Crystal, Symmetry, Case, Functional, Mean isomer shift against CaSnO3 or SnO2 [mm/s]
YTaPt2Sn2, "Pmn2_1, no. 31", Mössbauer hyperfine parameters of 119Sn, DFT-r2SCAN, 1.53
KAu4Sn6, "Fddd, no. 70", Mössbauer hyperfine parameters of 119Sn, DFT-r2SCAN, 2.41
Sn4GeSe6, "Cc, no. 9", Mössbauer hyperfine parameters of 119Sn, r2SCAN+rVV10, 3.50
Yb7Ni4Sn13, "P4/m, no. 83", Mössbauer hyperfine parameters of 119Sn, DFT-r2SCAN, 1.98
NaSn5, "P-42_1m, no. 113", Mössbauer hyperfine parameters of 119Sn, DFT-r2SCAN, 2.25
Sr2NiSn2, C2/m, 119Sn Mössbauer spectrum, DFT-r2SCAN, 1.97